Simulation summary

ZnPt₁₂Hf₃ (P4/mmm); r2SCAN; shear modulus G: 102 GPa; E: 267 GPa; Poisson's ratio: 0.32; density: 19.4 g/cc; modulus of hydrostatic compression: 244 GPa; elastic anisotropy (universal index): 0.37
SrLaNiCuGe2N2 (Pmm2); PBEsol; shear modulus G: 50 GPa; E: 131 GPa